Computed values

According to r²SCAN+rVV10, rhombohedral Cd$_{2}$Sr$_{2}$P$_{2}$Te [R-3m] has a cell volume (hexagonal axes, 21 atoms) of 569.9 Å³. At the PBEsol level, tetragonal KLaF$_{4}$ [P4/mmm] shows a cell volume (6 atoms) of 100.9 Å³. According to PBEsol, tetragonal Sn$_{2}$InAu [P4/mmm] has a cell volume of 93.94 Å³ and a number of formula units Z of 1. At the LDA level, orthorhombic SnGe [Imm2] shows a cell volume of 435.3 Å³, a number of formula units Z of 8 and a volume per atom of 27.21 Å³. At the PBE level, FeSi-type RuSi [P213] shows a cell volume (Z = 4) of 106.1 Å³. At the LDA level, hexagonal BP [P-6m2] shows a cell volume (2 atoms) of 20.09 Å³. At the PBEsol level, CrN [P-6m2] shows a cell volume (2 atoms) of 15.68 Å³. According to r2SCAN, rhombohedral TaAgO$_{3}$ [R-3c] has a cell volume (hexagonal axes) of 363.6 Å³, a number of formula units Z of 6 and a volume per atom of 12.12 Å³. According to MACE-MPA-0 (machine-learned potential), t-Bi$_{2}$Pt has a cell volume (Z = 3) of 244.7 Å³. According to LDA, tetragonal Sn$_{3}$TiO$_{6}$ [P4/mmm] has a cell volume of 122.6 Å³ and a number of formula units Z of 1. According to r2SCAN, orthorhombic Pd$_{3}$CaSi$_{2}$ [Imma] has a cell volume of 401.8 Å³ and a number of formula units Z of 4. According to r2SCAN, rhombohedral Mo$_{9}$H$_{11}$ [R-3m] has a cell volume (hexagonal axes, 60 atoms) of 493.2 Å³. At the Stillinger-Weber (force field) level, trigonal Zn$_{2}$HgCd$_{5}$Se$_{8}$ [P3m1] shows a cell volume of 422.0 Å³ and a number of formula units Z of 1. At the MACE-MPA-0 (machine-learned potential) level, Ta12FeOs3 [I4/mmm] shows a cell volume (Z = 2) of 544.7 Å³ and a volume per atom of 17.02 Å³. At the PBEsol level, cubic SrH$_{2}$ [Fm-3m] shows a cell volume of 195.0 Å³ and a number of atoms in the cell of 12. At the r2SCAN level, cubic CoCu$_{3}$ [Fm-3m] (remark: not the ground state) shows a cell volume (Z = 4) of 186.4 Å³. According to r²SCAN+rVV10, trigonal HgAs$_{2}$O$_{6}$ [P-31m] has a cell volume of 102.2 Å³ and a number of atoms in the cell of 9. At the r2SCAN level, monoclinic TcKF$_{5}$ [C2/c] shows a cell volume (Z = 4) of 516.9 Å³. At the PET-OMAD-S (machine-learned potential) level, rhombohedral Ba$_{2}$SbCl [R-3m] shows a cell volume (hexagonal axes, 12 atoms) of 463.1 Å³. According to PET-MAD-S 1.6 (machine-learned potential), tetragonal Al$_{3}$AuY$_{4}$ [P4/mmm] has a cell volume (Z = 1) of 186.6 Å³. At the LDA level, orthorhombic AlGa$_{2}$P$_{3}$ [Imm2] shows a cell volume of 240.2 Å³ and a number of formula units Z of 2. At the PET-MAD-S 1.6 (machine-learned potential) level, ZnSiP2 [Pna21] shows a cell volume (16 atoms) of 303.7 Å³. At the HSE06+D3 level, triclinic C$_{6}$H$_{6}$GaIO$_{2}$ [P-1] shows a cell volume of 414.4 Å³, a number of formula units Z of 2 and a volume per atom of 12.95 Å³. According to r²SCAN+SOC, cubic WHf [Fd-3m] has a cell volume of 290.1 Å³ and a number of formula units Z of 8. At the SevenNet-0+D3(BJ) (machine-learned potential) level, orthorhombic AlGaN$_{2}$ [Pmn2$_{1}$] shows a cell volume of 87.48 Å³ and a number of atoms in the cell of 8. At the PBEsol level, Fe3Pt2Ni [P4/mmm] (remark: not the ground state) shows a cell volume of 76.78 Å³ and a number of atoms in the cell of 6. According to SCAN+rVV10, L12 Ni3Sn [Pm-3m] has a cell volume of 49.20 Å³ and a number of atoms in the cell of 4. According to HSE06, trigonal VCuSr$_{3}$N$_{3}$ [P-3] has a cell volume (32 atoms) of 664.6 Å³. At the AM05 level, orthorhombic ZnSbP [I2$_{1}$2$_{1}$2$_{1}$] shows a cell volume (Z = 4) of 262.0 Å³. According to PET-OMat-S (machine-learned potential), tetragonal PbAlHf$_{4}$ [I422] has a cell volume (12 atoms) of 260.4 Å³. According to r2SCAN, cubic IrMnTiSi [F-43m] has a cell volume (16 atoms) of 203.4 Å³ and a volume per atom of 12.71 Å³. At the PET-OMat-S (machine-learned potential) level, A15 PtNb$_{3}$ [Pm-3n] shows a cell volume (8 atoms) of 140.6 Å³ and a volume per atom of 17.57 Å³.